HSEsol run on KBiO2 (C2/c) finished: heat of formation = -1.37 eV/atom
r²SCAN run on LaAgNb2O7 (I-4m2) finished: heat of formation = -2.77 eV/atom
r2SCAN+rVV10 run on Sr2CaAs2 (P-3m1) finished: heat of formation = -1.30 eV/atom
PBEsol run on IrCo3Ni2 (P3m1) finished: heat of formation = 0.07 eV/atom
HSE06+D3(BJ) run on GeH3BrClF (Pnma) (remark: doubtful: it includes the strain energy of another functional's geometry) finished: heat of formation = -0.44 eV/atom
r2SCAN+rVV10 run on Rb6NbP4 (P63mc) finished: heat of formation = -0.55 eV/atom
r²SCAN run on TmZrSb (I4/mmm) finished: heat of formation = -0.90 eV/atom
MACE-MPA-0 (machine-learned potential) run on Cu2GaVS4 (I-4) finished: heat of formation = -0.55 eV/atom
WC run on CaPb2SnTe4 (P2/m) finished: heat of formation = -0.66 eV/atom
r2SCAN+U run on InUF6 (Fm-3m) finished: heat of formation = -3.27 eV/atom
r2SCAN+rVV10 run on K3TeF (Pm-3m) finished: heat of formation = -1.97 eV/atom
r2SCAN+rVV10 run on Hg2ZnSe3 (Cc) finished: heat of formation = -0.42 eV/atom
r²SCAN run on MgTiAs2O8 (Cmm2) finished: heat of formation = -2.06 eV/atom
r²SCAN run on LiBAs (P-3m1) finished: heat of formation = -0.14 eV/atom
r²SCAN run on Lu3ZnN (Pm-3m) finished: heat of formation = -0.95 eV/atom
r2SCAN+D3(BJ)+SOC run on ScPt2In (Cmcm) finished: heat of formation = -1.00 eV/atom
r2SCAN+rVV10 run on Ag2Au2SiSe4 (C2) finished: heat of formation = -0.21 eV/atom
r²SCAN run on Ti2Nb3W5Si8N22 (P-6m2) finished: heat of formation = -1.16 eV/atom
r2SCAN+U run on LiMnVF6 (P321) finished: heat of formation = -3.13 eV/atom
HSE06 run on BaAg2GaS4 (I-42m) (remark: doubtful: it includes the strain energy of another functional's geometry) finished: heat of formation = -0.90 eV/atom
r²SCAN run on HfNbSi (P4/nmm) finished: heat of formation = -0.74 eV/atom
r²SCAN run on La6Mg23Sb (Fm-3m) finished: heat of formation = -0.22 eV/atom
r²SCAN run on Ca2Co3Rh2B4 (Fmmm) finished: heat of formation = -0.42 eV/atom
r2SCAN+rVV10 run on SrCuTaS4 (P21/m) finished: heat of formation = -1.26 eV/atom
r²SCAN run on Ti12Zn3Sb (Pmmm) finished: heat of formation = -0.19 eV/atom
vdW-DF2 run on YCuZn (C2/m) finished: heat of formation = -0.38 eV/atom
r²SCAN run on Ba2NiPt4Sb3 (P-4m2) finished: heat of formation = -0.75 eV/atom
r2SCAN+D3(BJ) run on AlGaPbBr6 (R3) finished: heat of formation = -1.20 eV/atom
r²SCAN run on IrAg2Zn3 (Cmmm) finished: heat of formation = -0.11 eV/atom
PET-MAD-S 1.6 (machine-learned potential) run on In2AlBAs4 (Amm2) finished: heat of formation = -0.17 eV/atom
r2SCAN+D4 run on BaH2 (Pnma) finished: heat of formation = -0.68 eV/atom; vs experiment: formation enthalpy = -40.8 kcal/mol (298 K)
r²SCAN run on GdFeSi (P4/nmm) finished: heat of formation = -0.52 eV/atom